Computed values

Ba1 Mg1 O6 Sr1 W1 [F-43m, cubic], element: O, hole: whole by r2SCAN, with a whole hole -> O K-edge energy at the first inflection point (full core hole) 530.5 eV, position of the first O K-edge XANES peak (full core hole) 531.0 eV, cross-section σ at the first oxygen K-edge NEXAFS peak with a full 1s hole 0.706 Mb, energy of the strongest O K-edge peak (full core hole) 536.2 eV